| Formula | Theory | Remark | Result |
|---|---|---|---|
| a-Fe48B30Co22 | r2SCAN meta-GGA | a learned potential made the glass | harmonic cV at 500 K 0.537 J g⁻¹ K⁻¹; harmonic cV at 600 K 0.549 J g⁻¹ K⁻¹ |
| amorphous Ge31Sb11S58 | r²SCAN+rVV10 | a learned potential made the glass | harmonic cV at 100 K 0.255 J g⁻¹ K⁻¹; harmonic cV at 150 K 0.329 J g⁻¹ K⁻¹; harmonic cV at 200 K 0.372 J g⁻¹ K⁻¹; harmonic cV at 250 K 0.398 J g⁻¹ K⁻¹; harmonic cV at room temperature 0.414 J g⁻¹ K⁻¹; harmonic cV at 400 K 0.432 J g⁻¹ K⁻¹ |
| a-W70Pd18Co12 | r2SCAN meta-GGA | a learned potential made the glass; some cells are partly ordered | harmonic cV at 100 K 0.113 J g⁻¹ K⁻¹; harmonic cV at 150 K 0.136 J g⁻¹ K⁻¹; harmonic cV at 200 K 0.146 J g⁻¹ K⁻¹; harmonic cV at 250 K 0.151 J g⁻¹ K⁻¹; harmonic cV at room temperature 0.154 J g⁻¹ K⁻¹; harmonic cV at 400 K 0.157 J g⁻¹ K⁻¹ |
| glassy Zr0.67Ti0.33O2 | r²SCAN+rVV10 | a learned potential made the glass | harmonic cV at 100 K 0.188 J g⁻¹ K⁻¹; harmonic cV at 150 K 0.304 J g⁻¹ K⁻¹; harmonic cV at 200 K 0.396 J g⁻¹ K⁻¹; harmonic cV at 250 K 0.463 J g⁻¹ K⁻¹; harmonic cV at room temperature 0.512 J g⁻¹ K⁻¹; harmonic cV at 400 K 0.575 J g⁻¹ K⁻¹ |
| amorphous As24Se68Te8 | r²SCAN+rVV10 | a learned potential made the glass | harmonic cV at 500 K 0.299 J g⁻¹ K⁻¹; harmonic cV at 600 K 0.301 J g⁻¹ K⁻¹ |
| glassy HfO2-Ta2O5-SiO2 (30.3 mol% SiO2 and 21.2 mol% Ta2O5, balance HfO2) | r²SCAN+rVV10 | a learned potential made the glass | harmonic cV at 500 K 0.385 J g⁻¹ K⁻¹; harmonic cV at 600 K 0.402 J g⁻¹ K⁻¹ |
| amorphous Zr52Ba33Hf15 oxide | r²SCAN+rVV10 | a learned potential made the glass | harmonic cV at 500 K 0.415 J g⁻¹ K⁻¹; harmonic cV at 600 K 0.426 J g⁻¹ K⁻¹ |
| amorphous Ta64Si23Hf13 oxide | r²SCAN+rVV10 | a learned potential made the glass | harmonic cV at 100 K 0.135 J g⁻¹ K⁻¹; harmonic cV at 150 K 0.199 J g⁻¹ K⁻¹; harmonic cV at 200 K 0.250 J g⁻¹ K⁻¹; harmonic cV at 250 K 0.289 J g⁻¹ K⁻¹; harmonic cV at room temperature 0.320 J g⁻¹ K⁻¹; harmonic cV at 400 K 0.362 J g⁻¹ K⁻¹ |